First-principles data

Crystal	Symmetry	Functional	Remark	Magnetic moment [μB/formula unit]
Fe3NiAs4	Pm	r²SCAN	-	1.88
Zr3SiC2	P63/mmc, #194	r²SCAN	-	0.00
HNiOCl	R3m, #160	GGA-PBEsol	other calculations of this phase find no net moment	2.0
Hf5ZrTi3	P63/mcm, #193	r²SCAN	-	0.00
Ti2Sn3	Cmce, #64	r²SCAN	-	0.00
B20 MnSi	P213	GGA-PBEsol	-	0.91
Ti4Cr2Al3C3	C2/c, #15	r²SCAN	-	0.00
ZrSnI6	P-31c	r2SCAN+rVV10	-	0.00
Na2Co5O10	C2/m, #12	r2SCAN+U+rVV10	-	0.00
IrPt4Ag3	P3m1	MGGAC	doubtful; another spin order may be lower	1.24
NbMo2B6	P6/mmm, #191	r²SCAN	-	0.00
BaSrRuPbO6	I-4, #82	HSEsol	another spin order may be lower	2.44
TiCo2In	Fm-3m, #225	WC	other calculations of this phase find no net moment	1.04
TbNiCd	Cmcm, #63	r²SCAN	4f moments left out	0.00
MgCN2	R-3m	GGA-PBE	-	0.00
ZrTiCuAu3	Imm2	BEEF-vdW	another spin order may be lower	0.82
Rb4HgC16	P-3m1, #164	r²SCAN	-	0.00
SmPd2Al3	P6/mmm, #191	r²SCAN	4f moments left out	0.00
Y2PdCd	Fm-3m, #225	GGA-PBEsol	-	0.00
Sr2VTaO6	P4/mmm, #123	LAK	another spin order may be lower	2.0
Mg2SnTe4	I-4	r2SCAN+rVV10	-	0.00
Gd2ZnS4	P21, #4	GGA-PBE	-	0.00
Ba2IrNiO6	Fm-3m, #225	mBEEF	other calculations of this phase find no net moment	5.0
La8Sb3I8	P-3m1, #164	r²SCAN	-	0.00